Computed values

Lu1 O4 W1 (P2/c, No. 13)
functional: Boltzmann equation in r2SCAN+U
remark: without scattering by spins
r2SCAN+U Boltzmann-transport phonon thermal conductivity anisotropy factor (highest/lowest direction) at room temperature: 1.80
κ_lat along the lowest-conductivity axis (T = 300 K, BTE, r²SCAN+U): 4.54 W/(m·K)
r2SCAN+U BTE lattice thermal conductivity κ_lat at room temperature, averaged over x, y and z: 6.63 W/(m·K)
average lattice thermal conductivity at room temperature for a grain size of 50 nm (r2SCAN+U): 3.8 W/(m·K)

Ca2 O3 V1 (P-3m1, No. 164)
functional: Boltzmann equation in r2SCAN+U
remark: without scattering by spins
r2SCAN+U Boltzmann-transport phonon thermal conductivity anisotropy factor (highest/lowest direction) at room temperature: 1.10
κ_lat along the lowest-conductivity axis (T = 300 K, BTE, r²SCAN+U): 24.22 W/(m·K)
r2SCAN+U BTE lattice thermal conductivity κ_lat at room temperature, averaged over x, y and z: 25.90 W/(m·K)
average lattice thermal conductivity at room temperature for a grain size of 20 nm (r2SCAN+U): 9.54 W/(m·K)